DFT results

## CsCl-type YZn
PBEsol results
conventional cell volume (Z = 1): 43.63 Å³

## W2S3Se (P3m1, no. 156)
PBE+D3(BJ) results
conventional cell volume: 107.9 Å³
number of formula units Z: 1

## B2 CoGa (Pm-3m, no. 221)
PBEsol results
conventional cell volume (2 atoms): 22.84 Å³

## WTi3Se5TeS2 (P3m1, no. 156)
rVV10 results
conventional cell volume (Z = 1): 268.6 Å³
volume per atom: 22.38 Å³

## C3BrN (P21/m, no. 11)
HSE06+D3 results
conventional cell volume (10 atoms): 204.3 Å³

## Pb3Ni2O5 (Cmmm, no. 65)
r2SCAN+rVV10 results
conventional cell volume: 284.6 Å³
number of formula units Z: 2

## NbMo2AlC2 (P63/mmc, no. 194)
PBEsol results
conventional cell volume: 149.4 Å³
number of atoms in the cell: 12
volume per atom: 12.45 Å³

## Pd6Te3Se (R3, no. 146)
PBEsol results
conventional cell volume (hexagonal axes, 30 atoms): 604.9 Å³
volume per atom: 20.16 Å³

## Mg2LaSnGe (I4mm, no. 107)
r2SCAN results
conventional cell volume (Z = 2): 245.7 Å³

## YRu2Zn2C (P4/mmm, no. 123)
optPBE-vdW results
conventional cell volume (Z = 1): 92.31 Å³
volume per atom: 15.39 Å³

## CaB2 (P6/mmm)
PBE results
conventional cell volume: 36.54 Å³
number of formula units Z: 1
volume per atom: 12.18 Å³

## NbAu2 (Cmcm, no. 63)
MACE-MPA-0 (machine-learned potential) results
conventional cell volume: 211.8 Å³
number of atoms in the cell: 12
volume per atom: 17.65 Å³

## NiSiO3 (C2/c, no. 15)
r2SCAN+U results
conventional cell volume: 429.2 Å³
number of atoms in the cell: 40

## wurtzite-derived Zn2SbN3
PBEsol results
conventional cell volume: 309.1 Å³
number of atoms in the cell: 24

## MgSnF6 (P312, no. 149)
r2SCAN results
conventional cell volume: 99.52 Å³
number of atoms in the cell: 8

## In2Ga4P2SbAs3 (P1)
r2SCAN results
conventional cell volume (12 atoms): 295.2 Å³

## CuI (Cm, no. 8)
vdW-DF-cx results
conventional cell volume (Z = 12): 637.9 Å³

## HgCd3S2Se2 (P3m1, no. 156)
SevenNet-l3i5+D3(BJ) (machine-learned potential) results
conventional cell volume: 217.7 Å³
number of atoms in the cell: 8

## Ta2NbRh (P4/mmm, no. 123)
PET-OMat-S (machine-learned potential) results
conventional cell volume: 68.24 Å³
number of formula units Z: 1

## LaBiRuO5 (C2/m)
r2SCAN+rVV10 results
conventional cell volume: 444.8 Å³
number of formula units Z: 4

## La2FeAlC (P4/mmm, no. 123)
HSE06 results
remark: doubtful
conventional cell volume (Z = 1): 113.8 Å³

## ScGaN2 (P3m1, no. 156)
PET-MAD-S 1.6 (machine-learned potential) results
conventional cell volume: 51.49 Å³
number of formula units Z: 1
volume per atom: 12.87 Å³

## TiPd3 (I4/mmm, no. 139)
LDA results
conventional cell volume: 113.5 Å³
number of formula units Z: 2
volume per atom: 14.19 Å³

## AlIn3P4 (Cmce)
PBEsol results
conventional cell volume: 628.4 Å³
number of atoms in the cell: 32